DFT results

DFT-r2SCAN gives hexagonal GeY2 (space group P-62m, hexagonal) a net magnetization of 0.30 T and a spin polarisation P(EF) of 80 %.
r²SCAN+rVV10 predicts that monoclinic Ba2S6ThU (space group P2_1/c, monoclinic) has a net magnetization of 0.081 T.
r²SCAN+rVV10 gives monoclinic Au5Ba12Pt (space group C2/m, monoclinic) a net magnetization of 0.015 T and a spin polarisation P(EF) of 15 %.
r²SCAN+U predicts that monoclinic CaCrLaO6Sn (space group Pc, monoclinic) has a net magnetization of 0.29 T.
DFT-r2SCAN predicts that monoclinic OPd2Y6 (space group P2_1/c, monoclinic) has a net magnetization of 0.059 T and a spin polarisation P(EF) of -1 %.
r²SCAN+rVV10 predicts that monoclinic Np2Rb3S6Y (space group C2/m, monoclinic) has a net magnetization of 0.28 T.
DFT-r2SCAN predicts that tetragonal Mg4Rh5V (space group P4/mmm, tetragonal) has a net magnetization of 0.040 T and a spin polarisation P(EF) of 22 %.
DFT-r2SCAN gives monoclinic Ag3CaO13P3 (space group P2_1/m, monoclinic) a net magnetization of 0.009 T and a spin polarisation P(EF) of -21 %.
DFT-r2SCAN gives triclinic CdF6K3 (space group P-1, triclinic) a net magnetization of 0.065 T and a spin polarisation P(EF) of -100 %.
DFT-r2SCAN predicts that Co5Ni6Pt (space group Cmmm) has a net magnetization of 1.25 T and a spin polarisation P(EF) of -60 %.
DFT-r2SCAN predicts that orthorhombic AgCrMnS4 (space group Imma, orthorhombic) has a net magnetization of 0.54 T and a spin polarisation P(EF) of 98 %.
DFT-r2SCAN predicts that monoclinic CoLa4Mg (space group C2/c, monoclinic) has a net magnetization of 0.035 T and a spin polarisation P(EF) of 10 %.
DFT-r2SCAN gives monoclinic O4PdRb4 (space group C2/m, monoclinic) a net magnetization of 0.12 T and a spin polarisation P(EF) of -100 %.
r²SCAN+U gives cubic Mn4O12YZn3 (space group Im-3, cubic) a net magnetization of 0.77 T and a spin polarisation P(EF) of 100 %.
DFT-r2SCAN gives ScNb2Co9 (space group R-3m) a net magnetization of 1.07 T and a spin polarisation P(EF) of -43 %.
DFT-r2SCAN gives tetragonal AgCo2Y2 (space group P4/mbm, tetragonal) a net magnetization of 0.22 T and a spin polarisation P(EF) of -25 %.